{"formula": "ZrWSi2O8", "sg": "Pm, #6", "xc": "CHGNet 0.3.0 (machine-learned potential)", "cell volume (12 atoms) [Å³]": 123.5, "volume per atom [Å³]": 10.30}
{"formula": "PtHf2S5Se", "sg": "P3m1, #156", "xc": "r²SCAN+D3(BJ)-ATM", "cell volume [Å³]": 195.8, "number of formula units Z": 1, "volume per atom [Å³]": 21.76}
{"formula": "Ni3TlO6", "sg": "C2/m, #12", "xc": "r2SCAN", "cell volume (20 atoms) [Å³]": 233.8, "volume per atom [Å³]": 11.69}
{"formula": "CdGaInO4", "sg": "Imma, #74", "xc": "PBEsol", "cell volume [Å³]": 352.6, "number of atoms in the cell": 28}
{"formula": "GaYAs2", "sg": "Pmc21, #26", "xc": "r2SCAN", "cell volume [Å³]": 211.9, "number of atoms in the cell": 8, "volume per atom [Å³]": 26.49}
{"formula": "AlGaN2", "sg": "P4/mmm, #123", "xc": "PET-OMat-S (machine-learned potential)", "cell volume [Å³]": 36.38, "number of formula units Z": 1}
{"formula": "TiWO5", "sg": "P21", "xc": "r²SCAN+rVV10", "cell volume [Å³]": 313.9, "number of formula units Z": 4, "volume per atom [Å³]": 11.21}
{"formula": "Au3AgCa8", "sg": "P422, #89", "xc": "AM05", "cell volume [Å³]": 348.0, "number of atoms in the cell": 12, "volume per atom [Å³]": 29.00}